Calculated properties

The point defect Va_Te in calcium aluminum telluride (CaAl2Te4) (space group P4/nbm) was studied in hybrid DFT (HSE06), where its transition level above valence band (+2/0) equals 0.86 eV and its transition level below conduction band (+2/0) equals 1.12 eV. Within r2SCAN+rVV10 with HSE06 band edges, the Pnma YCrO3 (100)/I-42d CuAlS2 (110) heterointerface is found to have a valence offset (film less substrate) of -1.34 eV and a conduction offset (film less substrate) of -0.04 eV.